First-principles data

Calculations on orthorhombic CsKSb (No. 62) with DD-RSH-CAM with spin-orbit coupling yield a calculated difference between the lowest direct and fundamental band gaps (E_dir − E_g) in DD-RSH-CAM of 0.00 eV.